First-principles data

## LiBeN2H5F4 in Pna2_1
r2SCAN with HSE06 band edges results
remark: only lower bounds; Its two limits cross in one growth, so at every Fermi level some native defect's formation energy is below zero, and by these energies the crystal would disorder or decompose in that growth
p type limit above valence band: 3.72 eV

## CuNiPtS4 in Imma
HSE06 results
calculated band gap: 0.00 eV

## MgAl2Te2Se2 in C2, CB electrons
r2SCAN+SOC results
highest power factor over relaxation time (300 K): 5.7 ×10¹⁰ W/(m K² s)
highest power factor over relaxation time (600 K): 22 ×10¹⁰ W/(m K² s)
highest power factor over relaxation time (900 K): 44 ×10¹⁰ W/(m K² s)

## Mn3Co4Sb in I4/mmm
r2SCAN results
wavelength (dip in reflectance): 720 nm
reflectance (dip in reflectance): 37 %

## YSc4GaN6 in P3m1
PBEsol results
remark: without LO-TO splitting
highest zone-center phonon frequency: 637 cm-1

## Y2Bi2O7 in P2_1
r2SCAN results
mean Bader charge (Y): 2.26 e
mean Bader charge (Bi): 2.24 e
mean Bader charge (O): -1.29 e

## Ca2ScSbO6 in P21/c, Pr on Ca's site, in the growth that favours it most
r2SCAN with HSE06 band edges results
formation energy with Fermi level in mid gap: -0.43 eV

## Ca2Nb2O7 in P21, holes
r2SCAN+SOC results
remark: The holes are so heavy that they may hop rather than move in bands, which the calculation assumes
highest power factor over relaxation time (300 K): 4.4 ×10¹⁰ W/(m K² s)

## a-Ge-Se-Te (25 at.% Se and 25 at.% Te, balance Ge)
r2SCAN+rVV10 results
remark: a learned potential made the glass; this method failed its lab check; its conductivities tend to be low
Allen-Feldman thermal conductivity at 300 K: 0.181 W/(m K)
thermal diffusivity at 300 K: 0.128 mm²/s

## Cs3Rb3CaCl8 in R-3m
r2SCAN+rVV10 results
electron density of states mass: 0.52 m_e
effective density of conduction states at 300 K: 9.3e+18 per cm³
distance to the next conduction band: 0.81 eV
hole mass: 5.0 m_e
hole density of states mass: 14 m_e
effective density of valence states at 300 K: 1.3e+21 per cm³

## Cu2Ge in P-62m
r2SCAN results
volume: 13.1 Å³/atom

## GaN–amorphous Hf0.8Sm0.2O1.9 interface
r2SCAN with hybrid band edges results
remark: a learned potential made the glass; this method failed a lab check: barrier for electrons; 4f levels left out
electron barrier: 1.78 eV

## Li4PaNp3Te8 in R-3m
r2SCAN+rVV10 results
formation energy: -1.22 eV/atom

## TiNbRu2Co2 in Imm2
PBEsol results
formation energy: -0.19 eV/atom

## Sr2Ni3 in Cmce
r2SCAN results
elastic constant (C11): 100 GPa
elastic constant (C12): 43.4 GPa
elastic constant (C13): 53.6 GPa
elastic constant (C22): 77.5 GPa
elastic constant (C23): 40.3 GPa
elastic constant (C33): 101 GPa

## TiPtAuLi in I-4m2
PBEsol results
volume: 14.8 Å³/atom